DFT results

* Ruddlesden-Popper Ba$_2$ZrO$_4$: optB88-vdW volume of the conventional unit cell (14 atoms) 243.8 Å³, volume per atom 17.41 Å³
* La12InSn3 [P4/mmm]: DFT (r2SCAN) volume of the conventional unit cell (Z = 1) 517.8 Å³, volume per atom 32.36 Å³
* La$_2$AlTaO$_4$N$_2$ [I4/mmm]: hybrid DFT (HSE06) volume of the conventional unit cell (20 atoms) 241.4 Å³
* V$_5$Mo [P-3m1]: DFT (LDA) volume of the conventional unit cell (6 atoms) 77.86 Å³, volume per atom 12.98 Å³
* CsTi$_{10}$Ge$_{10}$Sb$_{10}$ [I4/mmm]: r2SCAN+rVV10 volume of the conventional unit cell (Z = 2) 1226 Å³
* K2Pt3Se4 [Fmmm]: vdW-DF3-opt2 (remark: doubtful: it relaxed to a cell whose proportions differ from the given one's by over 8%) volume of the conventional unit cell 905.8 Å³, number of atoms in the cell 36
* CdO [Fm-3m]: DFT (LDA) volume of the conventional unit cell 99.28 Å³, number of formula units Z 4, volume per atom 12.41 Å³
* half-Heusler HfIrBi: DFT (r2SCAN) volume of the conventional unit cell 264.4 Å³, number of formula units Z 4, volume per atom 22.03 Å³
* HfVO$_4$ [Pmc2$_1$]: PET-OMat-S (machine-learned potential) volume of the conventional unit cell (Z = 2) 223.4 Å³
* SnGe [F-43m]: GFN1-xTB (tight binding) volume of the conventional unit cell 226.2 Å³, number of formula units Z 4
* LiErO2 [I41/amd]: hybrid DFT (HSE06) volume of the conventional unit cell 197.1 Å³, number of atoms in the cell 16
* Ca3HfV12O32 [C2/m]: hybrid DFT (HSE06) volume of the conventional unit cell 1268 Å³, number of atoms in the cell 96
* C54 TiGe$_2$ [Fddd]: DFT (r2SCAN) volume of the conventional unit cell 379.7 Å³, number of formula units Z 8
* VMnCo$_4$Ga$_2$ [R-3m]: DFT (PBEsol) volume of the conventional unit cell (hexagonal axes) 547.2 Å³, number of atoms in the cell 48
* CsPbBr3 [P4/mbm]: PBEsol+D3 volume of the conventional unit cell (Z = 2) 384.6 Å³
* ZrNO$_4$ [P2$_1$/m]: r2SCAN+rVV10 volume of the conventional unit cell (Z = 4) 290.2 Å³
* W4SSe7 [Cm]: rev-vdW-DF2 volume of the conventional unit cell 488.2 Å³, number of atoms in the cell 24, volume per atom 20.34 Å³
* Ru$_3$Sb [P6$_3$/mmc]: DFT (r2SCAN) (remark: doubtful) volume of the conventional unit cell (8 atoms) 120.5 Å³
* zinc-blende InP [F-43m]: GFN1-xTB (tight binding) volume of the conventional unit cell (8 atoms) 213.3 Å³, volume per atom 26.66 Å³
* In [Im-3m]: DFT (PBEsol) volume of the conventional unit cell 51.67 Å³, number of atoms in the cell 2
* Ba$_2$SrAs$_2$ [P-3m1]: DFT (r2SCAN) volume of the conventional unit cell 183.0 Å³, number of atoms in the cell 5
* InGa$_5$NPAs$_4$ [Pmm2]: SG4 volume of the conventional unit cell 248.4 Å³, number of formula units Z 1
* Fe$_2$VO$_4$ [P2$_1$/m]: r2SCAN+U volume of the conventional unit cell (Z = 4) 308.0 Å³
* CrAmS3 [Pnma]: DFT (r2SCAN) volume of the conventional unit cell 378.8 Å³, number of formula units Z 4